First-principles data

| Compound | Space group | Theory | Result |
|---|---|---|---|
| HfNb2VC4 | P4/mmm | r2SCAN | cell volume V (8 atoms) 88.36 Å³ |
| K2Cd3Tl | R-3m | r2SCAN | cell volume V (hexagonal axes, Z = 3) 545.8 Å³; volume per atom 30.32 Å³ |